Simulation summary

orthorhombic CrMnB4 (chromium manganese boride) (space group Pmmm) / DFT (PBEsol) (remark: not the ground state) / total spin moment: 0.01 μB/formula unit
InC (space group C2/m) / r2SCAN meta-GGA / total magnetic moment: 0.00 μB/formula unit
monoclinic CoGe2F6 (space group C2/c) / r2SCAN+U / total magnetic moment: 3.00 μB/formula unit
CoZnO2 (space group P3m1) / PBE+U (remark: not the ground state) / total magnetic moment per formula unit: 3.0 μB